Compound	Symmetry	System	Theory	Result	experiment
ZnMn(SeO4)2	I-4m2	-	r²SCAN+U	in-plane (ab) electron effective mass 0.43 mₑ; electron effective mass me* along the c direction 0.31 mₑ	-
Na3FeO4	P2/c	-	r²SCAN+U	convex hull distance ΔE_hull 21 meV/atom; volumetric mass density 3.57 g/cm3	-
CaMgAg4	C2/m	-	r²SCAN	L* 89; color coordinate a* 0.00; CIE b* 7; colour coordinate C* (CIELAB) 7	-
Pd3Cu2Ge	Cmmm	-3% [010] uniaxial strain	HSE	frequency of the lowest Γ-point optical mode (negative values denote imaginary frequencies) 87.13 cm^-1	-
K2GaTiCl6	P-1	-	r²SCAN+U+rVV10	n-type DOS effective mass 7.8 mₑ; effective density of states at the conduction band edge at 300 K 5.5e+20 cm^-3; energy separation to the next conduction band of the same spin 0.00 eV; hole effective mass 14 mₑ; valence-band density-of-states effective mass 10 mₑ; effective valence band density of states (300 K) 8.1e+20 cm^-3	-
Ti4HgGaN2	P-6m2	-	r²SCAN	Ga 4p orbital occupancy per atom 2.3; DOS-weighted average of E − EF over occupied Ga 4p states -2.89 eV; N 2p orbital occupancy per atom 4.1; DOS-weighted average of E − EF over occupied N 2p states -5.62 eV	-
VWIrPt	Pmmm	-	r²SCAN	L* 83; color coordinate a* -2; CIE b* 1; colour coordinate C* (CIELAB) 2	-
La3Mg7Ge4	C2/m	-	r²SCAN	L* 78; color coordinate a* 1; CIE b* 0.00; colour coordinate C* (CIELAB) 1	-
PbBAsO5	P31	holes	HSE06+SOC	maximum power factor divided by relaxation time at 300 K 11 ×10¹⁰ W/(m K² s); maximum power factor divided by relaxation time at 600 K 17 ×10¹⁰ W/(m K² s); maximum power factor divided by relaxation time at 900 K 21 ×10¹⁰ W/(m K² s)	-
CaTiF6	R-3m	-	HSE	calculated Eg 6.54 eV	-
Bi2O2Te	I4/mmm	nitrogen incorporated on the tellurium sublattice (N_Te), substitution level 1/5	PET-OMAD-S (machine-learned potential)	substitutional energy 5.10 eV	-
AlB2-type VB2	P6/mmm	-	GGA-PBEsol	shear modulus of a randomly oriented polycrystal 257 GPa; polycrystalline Young's modulus E 599 GPa; polycrystalline Poisson's ratio ν 0.168; C11 712 GPa; C12 127 GPa; C13 135 GPa	Young's modulus 510 GPa
C24H16FeN10Se2	P-1	-	r²SCAN+rVV10	convex hull distance ΔE_hull 263 meV/atom; cohesive energy 5.22 eV atom⁻¹; volumetric mass density 1.93 g/cm3	-
KGa3Br8	C2/m	-	r²SCAN+rVV10	electron effective mass 1.40 mₑ	-
KRb3Sr4Bi2As2	Imm2	-	PET-OMat-S (machine-learned potential)	E_f -0.71 eV atom⁻¹	-
V2C	P-3m1	T/K = 600	r²SCAN	third-order force as a percentage of the second-order force for classical thermal displacements 17; four-phonon share of heat-carrying phonon scattering in per cent 11; percentage of κ_lat carried by phonon coherences 0.00	-